Calculated properties

[r2SCAN meta-GGA] La₂Mn₂O₃Se₂ (No. 139): unit cell volume (18 atoms) = 323.5 Å³
[r2SCAN+rVV10] 2H-MoTe2 (P63/mmc): unit cell volume = 154.1 Å³, number of formula units Z = 2
[PBE+U] LiCr₂Te₂O₁₀ (No. 12): unit cell volume (30 atoms) = 437.4 Å³, volume per atom = 14.58 Å³
[r2SCAN meta-GGA] RbMn4O8 (C2/m): unit cell volume (Z = 2) = 391.6 Å³
[HSE03] HfTiMnPt (No. 99): cell volume V (Z = 1) = 62.51 Å³
[r2SCAN+rVV10] CuFeSeS (No. 24): unit cell volume (16 atoms) = 307.4 Å³, volume per atom = 19.21 Å³
[PET-MAD-S 1.6 (machine-learned potential)] Ba2Sr2PbTe5 (Amm2): unit-cell volume = 1580 Å³, number of atoms in the cell = 40, volume per atom = 39.51 Å³
[r2SCAN meta-GGA] K₂BaMo₂O₈ (No. 166): unit cell volume (hexagonal axes, 39 atoms) = 667.3 Å³
[r2SCAN meta-GGA] SmAgUO₅ (No. 14): unit-cell volume = 481.3 Å³, number of formula units Z = 4
[r2SCAN meta-GGA] La₂Pt₄SnSb₃ (No. 115): conventional cell volume (Z = 1) = 228.6 Å³
[r2SCAN meta-GGA] Ba₂HfTiO₆ (No. 225): volume of the unit cell = 544.4 Å³, number of formula units Z = 4
[DFT-LDA] Ni₃Ag (No. 25): unit-cell volume (4 atoms) = 46.50 Å³